Calculations on F₆RhSc (R3̄) with r²SCAN yield a CV,m at 50 K of 27.2 J/(mol K), a CV,m at 100 K of 74.4 J/(mol K), a CV,m at 200 K of 134.4 J/(mol K), a CV,m at 298 K of 162.4 J/(mol K), a CV,m at 600 K of 188.8 J/(mol K) and a CV,m at 1000 K of 195.2 J/(mol K).
Calculations on CaLa₂B₁₀O₁₉ (lanthanum calcium borate) (C2) with r²SCAN yield a CV,m at 50 K of 51 J/(mol K), a CV,m at 100 K of 144 J/(mol K), a CV,m at 200 K of 301 J/(mol K), a CV,m at 298 K of 426 J/(mol K), a CV,m at 600 K of 640 J/(mol K) and a CV,m at 1000 K of 730 J/(mol K). In experiments on it, the heat capacity is 477 J/(mol K) (single crystal, 298 K).
With r2SCAN+rVV10, we obtain for As₄Ba₃Cu₂Zn₂ (P3̄m1) a CV,m at 50 K of 116 J/(mol K), a CV,m at 100 K of 209 J/(mol K), a CV,m at 200 K of 255 J/(mol K), a CV,m at 298 K of 265 J/(mol K), a CV,m at 600 K of 272 J/(mol K) and a CV,m at 1000 K of 274 J/(mol K).
Calculations on LaPd2Al3 (P6/mmm) with r²SCAN yield a CV,m at 50 K of 44.4 J/(mol K), a CV,m at 100 K of 92.4 J/(mol K), a CV,m at 200 K of 129.0 J/(mol K), a CV,m at 298 K of 139.2 J/(mol K), a CV,m at 600 K of 147.0 J/(mol K) and a CV,m at 1000 K of 148.8 J/(mol K).
Calculations on Cu₂La₂O₅ (C2/m) with r²SCAN yield a CV,m at 50 K of 34.2 J/(mol K), a CV,m at 100 K of 91.8 J/(mol K), a CV,m at 200 K of 160.2 J/(mol K), a CV,m at 298 K of 189.0 J/(mol K), a CV,m at 600 K of 214.2 J/(mol K) and a CV,m at 1000 K of 220.5 J/(mol K).
With r2SCAN+rVV10, we obtain for CaHAsO4·2H2O (Cc) a CV,m at 50 K of 31 J/(mol K), a CV,m at 100 K of 81 J/(mol K), a CV,m at 200 K of 143 J/(mol K), a CV,m at 298 K of 182 J/(mol K), a CV,m at 600 K of 240 J/(mol K) and a CV,m at 1000 K of 272 J/(mol K).
With r²SCAN, we obtain for Cd₄HgO₅ (C2/m) a CV,m at 50 K of 63 J/(mol K), a CV,m at 100 K of 133 J/(mol K), a CV,m at 200 K of 201 J/(mol K), a CV,m at 298 K of 225 J/(mol K), a CV,m at 600 K of 243 J/(mol K) and a CV,m at 1000 K of 247 J/(mol K).
With r²SCAN, we obtain for CZn₃Zr₃ (Fd3̄m) a CV,m at 50 K of 39.9 J/(mol K), a CV,m at 100 K of 100.8 J/(mol K), a CV,m at 200 K of 142.8 J/(mol K), a CV,m at 298 K of 157.5 J/(mol K), a CV,m at 600 K of 170.1 J/(mol K) and a CV,m at 1000 K of 172.9 J/(mol K).
With r2SCAN+rVV10, we obtain for LuRbSe₂ (R3̄m) a CV,m at 50 K of 46.0 J/(mol K), a CV,m at 100 K of 78.8 J/(mol K), a CV,m at 200 K of 93.6 J/(mol K), a CV,m at 298 K of 96.8 J/(mol K), a CV,m at 600 K of 99.2 J/(mol K) and a CV,m at 1000 K of 99.6 J/(mol K).
With r2SCAN+rVV10, we obtain for CuRbS₃Th (Cmcm) a CV,m at 50 K of 51.6 J/(mol K), a CV,m at 100 K of 95.4 J/(mol K), a CV,m at 200 K of 130.2 J/(mol K), a CV,m at 298 K of 140.4 J/(mol K), a CV,m at 600 K of 147.0 J/(mol K) and a CV,m at 1000 K of 148.8 J/(mol K).
With r2SCAN+rVV10, we obtain for Ga₂STe₂ (Cc) a CV,m at 50 K of 48.0 J/(mol K), a CV,m at 100 K of 82.5 J/(mol K), a CV,m at 200 K of 109.5 J/(mol K), a CV,m at 298 K of 117.0 J/(mol K), a CV,m at 600 K of 123.0 J/(mol K) and a CV,m at 1000 K of 124.0 J/(mol K).
With r²SCAN, we obtain for PRuSe (P2₁/c) a CV,m at 50 K of 7.5 J/(mol K), a CV,m at 100 K of 30.0 J/(mol K), a CV,m at 200 K of 56.4 J/(mol K), a CV,m at 298 K of 65.4 J/(mol K), a CV,m at 600 K of 72.3 J/(mol K) and a CV,m at 1000 K of 73.8 J/(mol K).
Calculations on B₆HoO₁₈ScSr₆ (R3̄) with r²SCAN yield a CV,m at 50 K of 106 J/(mol K), a CV,m at 100 K of 266 J/(mol K), a CV,m at 200 K of 445 J/(mol K), a CV,m at 298 K of 544 J/(mol K), a CV,m at 600 K of 691 J/(mol K) and a CV,m at 1000 K of 752 J/(mol K).
With r2SCAN+rVV10, we obtain for Ca2ZnBiSb (Cmc21) a CV,m at 50 K of 54.5 J/(mol K), a CV,m at 100 K of 94.5 J/(mol K), a CV,m at 200 K of 115.5 J/(mol K), a CV,m at 298 K of 120.5 J/(mol K), a CV,m at 600 K of 123.5 J/(mol K) and a CV,m at 1000 K of 124.5 J/(mol K).
With r2SCAN+U, we obtain for BiFeMnO₆Sr (R3) a CV,m at 50 K of 34 J/(mol K), a CV,m at 100 K of 87 J/(mol K), a CV,m at 200 K of 164 J/(mol K), a CV,m at 298 K of 201 J/(mol K), a CV,m at 600 K of 235 J/(mol K) and a CV,m at 1000 K of 244 J/(mol K).
With r²SCAN, we obtain for Al₄O₁₂Sb₂Sr (I4/m) a CV,m at 50 K of 32 J/(mol K), a CV,m at 100 K of 93 J/(mol K), a CV,m at 200 K of 232 J/(mol K), a CV,m at 298 K of 323 J/(mol K), a CV,m at 600 K of 426 J/(mol K) and a CV,m at 1000 K of 456 J/(mol K).
With r2SCAN+rVV10, we obtain for Ba₂BiMnS₅ (Cmc2₁) a CV,m at 50 K of 81.0 J/(mol K), a CV,m at 100 K of 149.4 J/(mol K), a CV,m at 200 K of 198.0 J/(mol K), a CV,m at 298 K of 211.5 J/(mol K), a CV,m at 600 K of 221.4 J/(mol K) and a CV,m at 1000 K of 223.2 J/(mol K).
Calculations on Na₄SiO₄ (tetrasodium silicate) (P1̄) with r²SCAN yield a CV,m at 50 K of 24.3 J/(mol K), a CV,m at 100 K of 79.2 J/(mol K), a CV,m at 200 K of 143.1 J/(mol K), a CV,m at 298 K of 173.7 J/(mol K), a CV,m at 600 K of 207.0 J/(mol K) and a CV,m at 1000 K of 217.8 J/(mol K). In experiments on it, the heat capacity is 184.2 J/(mol K) (298 K).
Calculations on Ba₂MoO₈W (I4̄) with r²SCAN yield a CV,m at 50 K of 68 J/(mol K), a CV,m at 100 K of 133 J/(mol K), a CV,m at 200 K of 198 J/(mol K), a CV,m at 298 K of 232 J/(mol K), a CV,m at 600 K of 275 J/(mol K) and a CV,m at 1000 K of 289 J/(mol K).
With r²SCAN, we obtain for Ba₂F₆Sr (Immm) a CV,m at 50 K of 49.5 J/(mol K), a CV,m at 100 K of 126.0 J/(mol K), a CV,m at 200 K of 189.0 J/(mol K), a CV,m at 298 K of 207.0 J/(mol K), a CV,m at 600 K of 219.6 J/(mol K) and a CV,m at 1000 K of 223.2 J/(mol K).
With r²SCAN, we obtain for L12 TaCo3 (Pm-3m) a CV,m at 50 K of 18.0 J/(mol K), a CV,m at 100 K of 55.2 J/(mol K), a CV,m at 200 K of 84.4 J/(mol K), a CV,m at 298 K of 92.4 J/(mol K), a CV,m at 600 K of 98.0 J/(mol K) and a CV,m at 1000 K of 99.2 J/(mol K).
Calculations on AlBaF₇Mn (C2/c) with r2SCAN+U yield a CV,m at 50 K of 45 J/(mol K), a CV,m at 100 K of 102 J/(mol K), a CV,m at 200 K of 175 J/(mol K), a CV,m at 298 K of 207 J/(mol K), a CV,m at 600 K of 237 J/(mol K) and a CV,m at 1000 K of 245 J/(mol K).
With r²SCAN, we obtain for LaOSe₂Te (P4/nmm) a CV,m at 50 K of 47.0 J/(mol K), a CV,m at 100 K of 83.0 J/(mol K), a CV,m at 200 K of 108.5 J/(mol K), a CV,m at 298 K of 116.5 J/(mol K), a CV,m at 600 K of 122.5 J/(mol K) and a CV,m at 1000 K of 124.0 J/(mol K).
Calculations on W2CoB2 (Immm) with r²SCAN yield a CV,m at 50 K of 13.5 J/(mol K), a CV,m at 100 K of 43.5 J/(mol K), a CV,m at 200 K of 78.5 J/(mol K), a CV,m at 298 K of 97.0 J/(mol K), a CV,m at 600 K of 116.0 J/(mol K) and a CV,m at 1000 K of 121.5 J/(mol K).